Simulation summary

WGdGe (P4/nmm, No. 129) by r²SCAN → net magnetic moment 7.57 μB per formula unit
GdBiCo2O6 (Pmc21) by r²SCAN → net magnetic moment 7.0 μB per formula unit
KCsGe2Cl6 (Fm-3m, No. 225) by r²SCAN+rVV10 → net magnetic moment 0.00 μB per formula unit
InFeCa (Imma, No. 74) by r²SCAN (remark: the magnetic order is undecided) → net magnetic moment 2.60 μB per formula unit